Computed values

LDA predicts that Nb2BAs in P6_3/mmc has a volume of the unit cell (8 atoms) of 114.5 Å³.
PBE gives WMoO6 in Amm2 a volume of the conventional unit cell of 231.3 Å³ and a number of atoms in the cell of 16.
PET-OMat-S (machine-learned potential) predicts that ZrTiPt in I4mm has a conventional cell volume (Z = 2) of 108.5 Å³.
PBEsol gives BaNiGe in Cmce a conventional cell volume of 582.2 Å³, a number of formula units Z of 8 and a volume per atom of 24.26 Å³.
r²SCAN gives Pt2AuGa4 in C2/m a unit cell volume of 247.0 Å³ and a number of formula units Z of 2.
r²SCAN predicts that Zn (zinc) in Fmmm has a cell volume V of 59.35 Å³ and a number of atoms in the cell of 4.
r²SCAN predicts that Cs2Fe2O3F2 in R-3c has a unit cell volume (hexagonal axes, 54 atoms) of 1260 Å³.
PBEsol predicts that BaAl3GaO7 in P6_3 has a unit cell volume of 285.5 Å³, a number of atoms in the cell of 24 and a volume per atom of 11.90 Å³.
MS2 predicts that InGaSb2 in P3m1 has a unit cell volume of 125.4 Å³, a number of formula units Z of 1 and a volume per atom of 31.35 Å³.
r²SCAN predicts that Li2ScPS in P-3m1 has a unit cell volume (10 atoms) of 168.4 Å³.
r²SCAN predicts that La3BiCu2O8 in P4mm has a cell volume of 199.1 Å³ and a number of atoms in the cell of 14.
r²SCAN predicts that Y6PtIn2 in P-62m has a volume of the conventional unit cell (9 atoms) of 254.5 Å³.
r²SCAN predicts that Zn3Ta2O8 in C2/c has a volume of the unit cell (Z = 4) of 636.5 Å³.
PBEsol predicts that CoNiB2 in Pmn2_1 has a cell volume of 61.59 Å³ and a number of atoms in the cell of 8.
r²SCAN gives RaLaMgRuO6 in I-4 a cell volume V of 259.4 Å³ and a number of formula units Z of 2.
r²SCAN+D3(BJ) predicts that ZnSb2Se in R3m has a unit cell volume (hexagonal axes, 12 atoms) of 343.2 Å³.
PET-OMat-S (machine-learned potential) gives TaRhCu4 in F-43m a unit-cell volume (Z = 4) of 309.9 Å³.
r²SCAN predicts that BaSr2IrO6 in P2_1/c has a unit cell volume (20 atoms) of 312.8 Å³.
r²SCAN+rVV10 gives TbAgAl3 in I-4m2 a unit cell volume of 193.8 Å³, a number of formula units Z of 2 and a volume per atom of 19.38 Å³.
r²SCAN gives CaZnGa2 in Cmcm a unit-cell volume (Z = 4) of 307.8 Å³.
TM gives Ti2RuSi2 in Immm a unit cell volume of 145.5 Å³, a number of formula units Z of 2 and a volume per atom of 14.55 Å³.
r²SCAN predicts that Ti3Rh2Al in Fd-3m has a unit cell volume of 1497 Å³ and a number of formula units Z of 16.
LDA predicts that Bi2Te3 (bismuth(III) telluride) in R-3m has a unit cell volume (hexagonal axes, Z = 3) of 497.2 Å³ and a volume per atom of 33.15 Å³.
PBEsol predicts that NiAs-type PtSb has a volume of the unit cell of 82.38 Å³ and a number of atoms in the cell of 4.
PET-OMat-S (machine-learned potential) gives CsRbSnI6 in P4_2/mmc a unit cell volume of 858.7 Å³ and a number of formula units Z of 2.
PET-OMat-S (machine-learned potential) predicts that MnNi3F8 in P2/m has a unit cell volume (12 atoms) of 144.6 Å³.
SevenNet-l3i5+D3(BJ) (machine-learned potential) predicts that K2Cu2TiSe4 in C222 has a volume of the conventional unit cell of 417.4 Å³ and a number of formula units Z of 2.
r²SCAN gives PdRu2O4 in P-1 a unit cell volume (Z = 1) of 82.53 Å³.
PBE gives Ta2NbBiO10 in Pm a unit cell volume (Z = 1) of 208.2 Å³.
r²SCAN+rVV10 predicts that Ra4Ba2Au3As3 in P-3m1 has a volume of the conventional unit cell of 465.0 Å³, a number of formula units Z of 1 and a volume per atom of 38.75 Å³.
r²SCAN+rVV10 gives C4H9CuNO3 in P2_1/c a cell volume V of 586.1 Å³, a number of formula units Z of 4 and a volume per atom of 8.140 Å³.
r²SCAN predicts that Ca3Pt4Ge4 in Immm has a cell volume (22 atoms) of 446.2 Å³ and a volume per atom of 20.28 Å³.